Calculated properties

| crystal | symmetry | system | functional | remark | result |
|---|---|---|---|---|---|
| rhombohedral SrFeSb₂O₆ | R3, No. 146 | - | PBEsol | - | ρ 5.534 g/cm3; average distance from each atom to its closest neighbor 2.047 Å; lattice parameter a 5.470 Å; lattice constant c 16.77 Å; mean Sr-site bond distance (CN = 6) 2.598 Å |
| MoB/β-Ga₂O₃(010) | - | - | r²SCAN with HSE06 band edges | this method failed its lab check | barrier height ΦBn 0.46 eV; barrier height ΦBp 3.73 eV |
| tetragonal LaOF | P4/nmm | at 600 K | r2SCAN | - | frequency at which the normalised accumulated lattice thermal conductivity for 100 nm crystallites reaches 50% 100 cm^-1; frequency at which the normalised accumulated lattice thermal conductivity for 100 nm crystallites reaches 90% 346 cm^-1 |
| orthorhombic Cu₂HgSnSe₂Te₂ | Fmm2, No. 42 | - | r2SCAN | - | minimum optical phonon frequency ω_min at the Γ point (imaginary modes negative) 31.70 cm^-1 |
| Ta₀.₇₃La₀.₂₇O₂.₂₃ glass | - | - | r²SCAN+rVV10 | a learned potential made the glass; this method failed its lab check; its conductivities tend to be low | kAF (T = 100 K) 0.343 W m-1 K-1; kAF (T = 150 K) 0.452 W m-1 K-1; kAF (T = 200 K) 0.532 W m-1 K-1; kAF (T = 250 K) 0.591 W m-1 K-1; kAF (T = 400 K) 0.691 W m-1 K-1; kAF (T = 500 K) 0.724 W m-1 K-1 |
| Mg3CdZn2Se6 | P1 | - | r2SCAN | - | average distance from Cd to its 4 nearest neighbors 2.648 Å |
| monoclinic KTlSiSeS₂ | C2/m, No. 12 | - | HSE06 | - | calculated energy gap 2.68 eV |
| tetragonal Y₂PtAu₃Ga₄ | P4̄m2, No. 115 | - | r2SCAN | metallic, and in good metals electrons carry most of the heat | bulk modulus divided by modulus of rigidity 4.39; longitudinal wave speed cL 3.73 km s⁻¹; transverse speed of sound 1.56 km s⁻¹; vm 1.76 km s⁻¹; Debye temperature θD 196 K; amorphous limit of the lattice thermal conductivity 0.53 W m-1 K-1 |
| orthorhombic GdCu₂ | Imma, No. 74 | - | r2SCAN | - | incompressibility 84 GPa |
| tetragonal ordered LaMg₀.₅Zn₁.₅Au₂ | P4̄m2, No. 115 | - | r2SCAN | - | absorption cross section per unit volume of a small sphere in water from 400 to 700 nm 28 μm²/μm³; absorption cross section per unit volume of a small sphere in water from 700 to 1350 nm 4.3 μm²/μm³ |
| monoclinic AuSn₂Se₄ | Cc, No. 9 | - | r²SCAN+rVV10 | - | bare intraband plasma frequency ħω_p 2.60 eV; minimum unscreened plasma energy over polarizations 2.28 eV; lowest plasmon energy ħω_pl 16.24 eV; solar energy absorption of an opaque layer 64 %; T_lum (film thickness 10 nm) 49 %; spectral extent of optical hyperbolicity 0.00 eV |
| Mn2FeAuN | P4/mmm | - | r2SCAN | - | Fermi-level DOS projected onto Mn 3d orbitals (per eV per Mn atom) 0.24; Fermi-level DOS projected onto Fe 3d orbitals (per eV per Fe atom) 0.68; Fermi-level DOS projected onto Au 5d orbitals (per eV per Au atom) 0.060; Fermi-level DOS projected onto N 2p orbitals (per eV per N atom) 0.12 |
| tetragonal Li₂MgGeTe₄ | I4̄, No. 82 | ε_biax = +2% in the (001) plane | PBEsol | - | cell volume per atom 31.0 Å³/atom |
| In3SeF7 | P3m1 | - | r²SCAN+rVV10 | - | high-frequency edge of the phonon DOS 519 cm^-1; highest Γ-point LO phonon wavenumber 519 cm^-1; centroid of the phonon DOS 236 cm^-1; Debye temperature from the mean phonon frequency 454 K; largest phonon band gap 36 cm^-1; zero-point vibrational energy (ZPVE) 44.0 meV per atom |
| Ba2MgReO6 | Fm-3m | - | r2SCAN | - | density of states at the Fermi energy including spin-orbit interaction 0.33 per eV per atom |
| InₓY₁₋ₓN (x = 0.633) | P6₃mc, No. 186 | randomly substituted solid solution | HSE06 | - | calculated SOC-corrected band gap 1.81 eV |
| C14 YMg₂ | - | Mg/Y site exchange, charge: 0 | r2SCAN | - | swap energy ΔE_swap for two nearby atoms 0.82 eV |
| orthorhombic CsNa₅Se₃ | Cmcm, No. 63 | - | r²SCAN+rVV10 shifted to the HSE06 gap | - | long-wavelength limit of the optical refractive index n∞ 1.98; electronic part of the relative permittivity (εel) 3.90; n(589 nm) 2.08; long-wavelength birefringence 0.028; optical birefringence at 589 nm 0.036; Abbe coefficient 11 |
| orthorhombic Gd₆Co₂Ga | Immm, No. 71 | - | r2SCAN | - | gallium 4s occupation number per atom 1.2; centroid of the occupied Ga 4s PDOS (EF = 0) -6.05 eV; gallium 4p occupation number per atom 2.5; centroid of the occupied Ga 4p PDOS (EF = 0) -1.50 eV |
| tetragonal La₂Rh₄AuSn₃ | P4̄m2, No. 115 | - | r2SCAN | - | gold 5d occupation number per atom 9.6; centroid of the occupied Au 5d PDOS (EF = 0) -4.72 eV; tin 5s occupation number per atom 1.3; centroid of the occupied Sn 5s PDOS (EF = 0) -7.94 eV; tin 5p occupation number per atom 2.6; centroid of the occupied Sn 5p PDOS (EF = 0) -3.09 eV |
| rhombohedral Ba₂Zr₇O₁₆ | R3̄, No. 148 | - | r2SCAN | - | density of states effective mass for electrons 6.0 mₑ; conduction-band effective DOS at 300 K 3.7e+20 cm^-3; energy distance from the lowest conduction band to the next 0.23 eV; effective hole mass 3.3 mₑ; mdh* 3.7 mₑ; NV (300 K) 1.8e+20 cm^-3 |
| cubic Ti₄SiC₃ | Pm3̄m, No. 221 | - | PET-MAD-S 1.6 (machine-learned potential) | - | isotropic shear modulus μ (Hill approximation) 157.4 GPa; isotropic Young's modulus in the Voigt–Reuss–Hill (VRH) scheme 374.3 GPa; highest Gamma-point phonon wavenumber of the calculated cell 649.6 cm^-1; energy relative to the composition-weighted average of TiC and TiSi in their Fm3̄m forms 343.3 meV per atom; Voigt-Reuss-Hill Poisson ratio ν_VRH 0.189; isotropic aggregate VP 9.516 km s⁻¹ |
| monoclinic Pt₂CrTiO₆ | Pm, No. 6 | - | r²SCAN+U | - | max. atomic moment 2.41 μB; saturation magnetization 0.00 T; Fermi-level spin polarization magnitude 39 %; lowest energy among non-FM spin configurations, referenced to FM -27 meV per magnetic atom |
| Li2S | Pnma | - | r2SCAN | - | ε(0) 13.9 |
| triclinic ordered MgSnSb₀.₅P₀.₅As | P1, No. 1 | 2/2 superlattice | HSE06 | - | ΔEf -0.33 eV per atom |
| monoclinic Ca₂Cu₂Sn₃ | C2/m, No. 12 | - | r2SCAN | - | Bader partial charge averaged over Ca sites 1.35 e; Bader partial charge averaged over Cu sites -0.59 e; Bader partial charge averaged over Sn sites -0.51 e |
| rhombohedral Ag₆SbBr₁₂ | R3̄, No. 148 | - | r²SCAN+rVV10 | - | Bader partial charge averaged over Ag sites 0.60 e; Bader partial charge averaged over Sb sites 1.47 e; Bader partial charge averaged over Br sites -0.42 e |
| half-Heusler HfNiSn | F-43m | at 600 K | r2SCAN | - | phonon thermal conductivity (κph) 9.2 W m-1 K-1; lattice thermal conductivity κl in the absence of isotopic disorder 9.4 W m-1 K-1; κL at 100 nm grain size 5.9 W m-1 K-1; lattice component of thermal diffusivity 4.2 mm²/s; volumetric heat capacity at constant volume 2.18 MJ/(m³ K); Cv-weighted anharmonic phonon linewidth as % of frequency 1.2 |
| tetragonal ordered CdGe₀.₅Si₀.₅P₂ | I4̄, No. 82 | - | r2SCAN | - | incompressibility 78 GPa |
| orthorhombic W₂MoCoB₃ | Cmcm, No. 63 | - | r2SCAN | - | cell volume per atom 10.2 Å³/atom |
| rhombohedral HgIn | R3̄m, No. 166 | - | r2SCAN | - | absorption cross section per unit volume of a small sphere in water from 400 to 700 nm 11 μm²/μm³; absorption cross section per unit volume of a small sphere in water from 700 to 1350 nm 1.7 μm²/μm³ |
| tetragonal ordered Ga₀.₂₅Al₀.₇₅N | P4̄m2, No. 115 | ε_biax = -3.6% in the (001) plane | r2SCAN | - | strain perpendicular to the (001) plane 3.624 % |